Computed values

[PBEsol+DMFT] Cd1 Ga1 Ir1 Rh1 in F-43m: γel = 3.044 mJ/(mol K²)